In4Ag4Se5S3 (space group P1, no. 1), (001) biaxial strain, ε∥ = +2%, ε⊥ = 0
functional: PET-OMat-S (machine-learned potential)
elastic strain energy: 6.790 meV per atom
mean biaxial stress (tension positive): 1.904 GPa

Ni2ZnSb (space group Fm-3m, no. 225)
functional: MS2
D(E) averaged from about 0.2 eV below to about 0.2 eV above EF: 0.344 states/eV per atom
mean magnitude of the group velocity on the Fermi surface: 7.159 10⁵ m/s

Mg3Te2Se (space group Cc, no. 9), Eu dopant on a Mg site, Wyckoff 4a (0, 0.07, 0), at the chemical potential limit that most favors the defect
functional: r²SCAN+rVV10 with HSE06 band edges
ΔEf(q = +1) with the Fermi energy at the VBM: 0.52 eV
ΔEf(q = 0) with the Fermi energy at the VBM: 1.15 eV
ΔEf(q = -1) with the Fermi energy at the VBM: 4.76 eV

HfZnSr2Se5 (space group Cmc21, no. 36)
functional: r²SCAN+rVV10
shortest Zn–Se distance: 2.36 Å
shortest Hf–Se distance: 2.61 Å
shortest Sr–Se distance: 3.04 Å

V2KCsN4 (space group F-43m, no. 216)
functional: r²SCAN
remark: doubtful
hole effective mass (harmonic mean over directions): 0.286 m_0

HfZrTc2 (space group Fm-3m), (331) surface
functional: r²SCAN+rVV10
workfunction: 4.12 eV

Nb2PbO6 (space group Pbcn, no. 60), temperature: 300
functional: Boltzmann equation in the hybrid HSE06
HSE06-BTE ⟨κl⟩ at 300 K: 1.60 W m-1 K-1
lattice contribution to the thermal conductivity at 300 K, minimized over direction (Boltzmann equation, HSE06 hybrid functional): 1.22 W m-1 K-1
HSE06 Boltzmann-transport lattice thermal conductivity anisotropy (highest/lowest direction) at 300 K: 1.84
mean phonon Γ/ω (HSE06, 300 K): 3.9 %
off-diagonal share of the lattice thermal conductivity at 300 K in an HSE06 BTE calculation: 33.11 %

HgLi2S2 (space group C2/m, no. 12)
functional: r²SCAN
electron effective mass for density of states calculations: 0.65 m_0
effective density of states for electrons at T = 300 K: 1.3e+19 cm^-3
energy difference between the first and second conduction bands: 0.27 eV
valence-band hole effective mass: 1.3 m_0
hole density-of-states effective mass: 2.4 m_0
effective density of states for holes at T = 300 K: 9.2e+19 cm^-3

Pt9Te7 (space group R3m, no. 160)
functional: r²SCAN+rVV10
calculated density: 12.85 g/cm³
energy relative to competing phases: 99 meV per atom
E_coh per atom: 4.76 eV atom⁻¹
DOS(EF): 0.46 per eV per atom

BaZrGeO5 (space group C2/c), (110) surface, ending in O over Ba, from the bulk band edges
functional: r²SCAN
E_vac − E_VBM: 7.32 eV

CsClF (space group I4/mmm)
functional: BEEF-vdW
VRH shear modulus G: 6.22 GPa
E_Hill: 16.49 GPa
elastic constant C11: 23.44 GPa
elastic constant C12: 11.37 GPa
elastic constant C13: 9.17 GPa

Ba3Sn2O7 (space group I4/mmm), Fe substituting for Sn, 1 in 4
functional: r²SCAN+rVV10
remark: doubtful: it includes the strain energy of another functional's geometry
substitution energy E_sub: 1.77 eV